rhombohedral NaYS₂ (R3̄m) (at 300 K) was studied in r²SCAN, where its median mean free path of heat-carrying phonons equals 18 nm, its thermal-conductivity-weighted median phonon group velocity equals 2.7 km s⁻¹ and its median relaxation time of heat-carrying phonons equals 6.4 ps.
Within r2SCAN+rVV10, rhombohedral CsLuSe₂ (R3̄m) (at 600 K) is found to have a median mean free path of heat-carrying phonons of 8.7 nm, a thermal-conductivity-weighted median phonon group velocity of 1.7 km s⁻¹ and a median relaxation time of heat-carrying phonons of 5.0 ps.